{"formula": "triclinic I8BrCl3", "sg": "No. 1", "case": "-2.25% biaxial strain in the (100) plane", "xc": "r²SCAN+D3(BJ)", "longest distance from I to its first shell of neighbours [Å]": 3.651, "strain normal to the (100) plane [%]": 1.820}